We ran MACE-MPA-0 (machine-learned potential) on CdZr₃N₄ in I4/mmm (remark: without LO-TO splitting) and found that its top zone-centre optical mode is 466 cm⁻¹. We ran DFT (LDA) on Ni₂Ge (dinickel germanide) in P6₃/mmc (+2% biaxial strain in the (0001) plane, other dimensions held) (remark: without LO-TO splitting) and found that its top zone-centre optical mode is 273 cm⁻¹. We ran DFT-PBEsol on HgBr₃ in C2 (remark: without LO-TO splitting) and found that its top zone-centre optical mode is 191 cm⁻¹. When CsRb₂NbSe₃Te in Cm (+3% uniaxial strain along [010], other dimensions held) is calculated with HISS (remark: without LO-TO splitting), the top zone-centre optical mode is 329 cm⁻¹. We ran DFT-PBEsol on BaSnF₆ (barium hexafluorostannate) in R3̄m (remark: without LO-TO splitting) and found that its top zone-centre optical mode is 565 cm⁻¹. When Sr₂Mn₂OTe₂F₂ in I4/mmm (-1.5% uniaxial strain along [110], other dimensions held) is calculated with DFT-HSE06 (remark: without LO-TO splitting), the top zone-centre optical mode is 383 cm⁻¹. When KBiO2 in C2/c is calculated with DFT-r2SCAN (remark: without LO-TO splitting), the top zone-centre optical mode is 538 cm⁻¹. When In3Ga4BN8 in P3m1 is calculated with PET-OMAD-S (machine-learned potential) (remark: without LO-TO splitting), the top zone-centre optical mode is 1100 cm⁻¹. When LaTiSi in P4/nmm is calculated with DFT-PBEsol (remark: without LO-TO splitting), the top zone-centre optical mode is 308 cm⁻¹. When FeCo₆Ga₅ in Cmmm is calculated with DFT-r2SCAN (remark: without LO-TO splitting), the top zone-centre optical mode is 281 cm⁻¹. When Ra₄Ba₂Hf₅TiO₁₈ in Amm2 is calculated with DFT-r2SCAN (remark: without LO-TO splitting), the top zone-centre optical mode is 721 cm⁻¹. When CdNi5 in P-62m is calculated with MACE-MPA-0 (machine-learned potential) (remark: without LO-TO splitting), the top zone-centre optical mode is 248 cm⁻¹. When SrMgZn₂F₈ in Cmmm is calculated with DFT-PBEsol (remark: without LO-TO splitting), the top zone-centre optical mode is 495 cm⁻¹. When MgAuF6 in R-3 is calculated with DFT-r2SCAN (remark: without LO-TO splitting), the top zone-centre optical mode is 574 cm⁻¹. We ran r²SCAN+rVV10 on Li(NH₃)BH₄ (lithium borohydride monoammoniate) in Pnma (remark: has imaginary modes; without LO-TO splitting) and found that its top zone-centre optical mode is 3552 cm⁻¹. When perovskite CaTcO₃ is calculated with DFT-r2SCAN (remark: without LO-TO splitting), the top zone-centre optical mode is 749 cm⁻¹. When WRu₅ in P6̄2m is calculated with DFT-PBEsol (remark: without LO-TO splitting), the top zone-centre optical mode is 244 cm⁻¹. When ScAgGa in P6̄m2 (+1.5% uniaxial strain along [1-100], other dimensions held) is calculated with HISS (remark: without LO-TO splitting), the top zone-centre optical mode is 211 cm⁻¹. When Lu₃TaO₇ in C222₁ is calculated with DFT-r2SCAN (remark: without LO-TO splitting), the top zone-centre optical mode is 912 cm⁻¹. We ran DFT-HSE06 on Ta3Ni in P4/mmm (remark: without LO-TO splitting) and found that its top zone-centre optical mode is 191 cm⁻¹. When RhPtNi₂Ge₂ in P4mm is calculated with DFT-PBEsol (remark: without LO-TO splitting), the top zone-centre optical mode is 295 cm⁻¹. We ran r²SCAN+U on Y₂MoO₅ in Pnma (remark: without LO-TO splitting) and found that its top zone-centre optical mode is 661 cm⁻¹. We ran DFT-r2SCAN on CuZr₂ in C2/m (remark: without LO-TO splitting) and found that its top zone-centre optical mode is 240 cm⁻¹. When silicon-III (at 8 GPa) is calculated with DFT-r2SCAN (remark: doubtful: differences from other cells or methods may come from unequal k-meshes, smearings or other settings; without LO-TO splitting), the top zone-centre optical mode is 511 cm⁻¹. Measurements on Si (Fd-3m) at ambient pressure find a highest zone-centre phonon of 520 cm⁻¹ (Raman scattering).